Simulation summary

formula, space group, case, functional, result
EuOI, P4/nmm, -, r²SCAN+rVV10, europium 5d occupation number per atom 1.4; band center ε_5d − EF of occupied Eu states -2.91 eV; europium 4f occupation number per atom 6.3; band center ε_4f − EF of occupied Eu states -1.14 eV; oxygen 2p occupation number per atom 4.8; band center ε_2p − EF of occupied O states -2.63 eV
Mn2Ru4GaGe, R-3m, -, DFT (r2SCAN), absorption cross section per unit volume of a small sphere in water from 400 to 700 nm 9.2 μm²/μm³; absorption cross section per unit volume of a small sphere in water from 700 to 1350 nm 3.5 μm²/μm³
AcY2K3O6, C2/m, -, r²SCAN+SOC, valence-band spin splitting 0.00 meV; spin-splitting coefficient αVB 0.00 eV Å; spin-orbit-induced spin splitting in the conduction band 0.00 meV; SOC-induced spin-splitting parameter α (conduction band) 0.00 eV Å
MnRh2Ga, Fm-3m, -0.75% uniaxial strain along [001], PBEsol+DMFT, largest long-lived d-shell local moment in the paramagnetic state 3.886 μB; maximum instantaneous local moment of a d shell 4.005 μB
NdB, Cmcm, -, r²SCAN with the coupling to phonons, r2SCAN Sommerfeld coefficient 5.24 mJ/(mol K²)
Ru4CuLiO8, F-43m, -, DFT (r2SCAN), modulus of rigidity (G) 46 GPa; modulus of elasticity in tension 127 GPa
fluorite-type CoSi2, Fm-3m, -1% biaxial strain parallel to (001), AM05, ρλ figure of merit for basal-plane transport 9.274 10⁻¹⁶ Ω m²; c-axis resistivity–mean free path product 8.910 10⁻¹⁶ Ω m²; E_strained − E_unstrained 1.892 meV/atom; mean in-plane stress σ∥ (positive = tensile) -2.361 GPa
IrHfYO6, P-31c, -, DFT (r2SCAN), average electron effective mass 5.30 m₀